{"formula": "In2GaAlO6", "sg": "P-6m2", "xc": "SevenNet-0 (machine-learned potential)", "unit-cell volume [Å³]": 116.2, "number of atoms in the cell": 10}
{"formula": "tetragonal GaTaHf", "sg": "#129", "xc": "PET-OMat-S (machine-learned potential)", "unit-cell volume [Å³]": 112.9, "number of formula units Z": 2}
{"formula": "triclinic Cu₃Bi₃Tl₄O₈", "sg": "#1", "xc": "r2SCAN+rVV10", "conventional cell volume [Å³]": 334.4, "number of formula units Z": 1, "volume per atom [Å³]": 18.58}
{"formula": "orthorhombic AlY₃Te₆", "sg": "#36", "xc": "r2SCAN+rVV10", "cell volume (40 atoms) [Å³]": 1292, "volume per atom [Å³]": 32.29}
{"formula": "monoclinic Ce₂I₃Cl₂", "sg": "#12", "xc": "r2SCAN+U", "conventional cell volume [Å³]": 509.6, "number of formula units Z": 2, "volume per atom [Å³]": 36.40}
{"formula": "hexagonal PtZrSi", "sg": "#189", "xc": "r²SCAN", "cell volume V [Å³]": 147.9, "number of atoms in the cell": 9}
{"formula": "triclinic Co₃WP₆O₂₄", "sg": "#1", "xc": "r2SCAN+U", "unit cell volume (34 atoms) [Å³]": 445.7}
{"formula": "B2 RhFe", "sg": "#221", "xc": "r²SCAN", "unit cell volume [Å³]": 26.80, "number of formula units Z": 1}
{"formula": "trigonal Al₂CuRh", "sg": "#156", "xc": "PBEsol", "volume of the unit cell (Z = 1) [Å³]": 55.62, "volume per atom [Å³]": 13.90}
{"formula": "trigonal InTiHfN", "sg": "#164", "xc": "rev-vdW-DF2", "unit cell volume [Å³]": 124.2, "number of atoms in the cell": 8}
{"formula": "Sr2Rh3Ir", "sg": "R-3m", "xc": "r²SCAN", "unit-cell volume (hexagonal axes) [Å³]": 341.8, "number of formula units Z": 3, "volume per atom [Å³]": 18.99}
{"formula": "SnSi2O6", "sg": "C2", "xc": "rigid-ion Morse (force field)", "unit cell volume [Å³]": 266.8, "number of formula units Z": 2}
{"formula": "MnBe2B2", "sg": "C2/m", "xc": "r²SCAN", "conventional cell volume (10 atoms) [Å³]": 86.80, "volume per atom [Å³]": 8.680}
{"formula": "tetragonal Zn₄SeTe₃", "sg": "#121", "xc": "HSE06", "cell volume V [Å³]": 438.5, "number of formula units Z": 2}
{"formula": "rhombohedral CoCuSeTe", "sg": "#160", "xc": "PET-OMat-S (machine-learned potential)", "unit cell volume (hexagonal axes) [Å³]": 213.1, "number of formula units Z": 3}
{"formula": "tetragonal GaLi₂BS₄", "sg": "#82", "xc": "optB86b-vdW", "cell volume [Å³]": 277.7, "number of atoms in the cell": 16}
{"formula": "NbP", "sg": "Fm-3m", "xc": "PW91", "cell volume V (Z = 4) [Å³]": 131.7, "volume per atom [Å³]": 16.47}
{"formula": "trigonal GaCuP", "sg": "#156", "xc": "r2SCAN+rVV10", "unit cell volume [Å³]": 1295, "number of formula units Z": 25}
{"formula": "monoclinic SmLi₂SbSe₄", "sg": "#10", "xc": "r²SCAN", "conventional cell volume [Å³]": 190.0, "number of atoms in the cell": 8}
{"formula": "cubic Cu₄IrZr", "sg": "#216", "xc": "r²SCAN", "conventional cell volume (Z = 4) [Å³]": 317.0}
{"formula": "orthorhombic Zn₂MgSe₃", "sg": "#36", "xc": "r²SCAN", "cell volume V [Å³]": 572.9, "number of atoms in the cell": 24}
{"formula": "tetragonal RuCeSi₃", "sg": "#107", "xc": "r²SCAN", "unit cell volume [Å³]": 174.9, "number of atoms in the cell": 10, "volume per atom [Å³]": 17.49}
{"formula": "rhombohedral SrGeS₃", "sg": "#160", "xc": "PBEsol", "unit cell volume (hexagonal axes) [Å³]": 321.6, "number of atoms in the cell": 15, "volume per atom [Å³]": 21.44}
{"formula": "monoclinic Ga₄Pd₂CaSrSi₂", "sg": "#5", "xc": "vdW-DF-C09", "unit cell volume [Å³]": 374.7, "number of formula units Z": 2}